DFT results

crystal & space group & functional & remark & result \\
\hline
S4 Te1 Zn5 & R3m, #160 & r2SCAN+rVV10 & - & unit cell volume (hexagonal axes) 629.1 Å³; number of formula units Z 3 \\
Ga1 In4 Sb5 & I$\bar{4}$m2, #119 & LDA & - & unit cell volume 650.7 Å³; number of formula units Z 2; volume per atom 32.53 Å³ \\
Cd2 Cu2 Mg1 O5 & Cm, #8 & r²SCAN & not the ground state & unit cell volume 250.4 Å³; number of atoms in the cell 20 \\
Co1 Nb2 Rh5 & Amm2, #38 & r²SCAN & - & unit cell volume 227.0 Å³; number of formula units Z 2 \\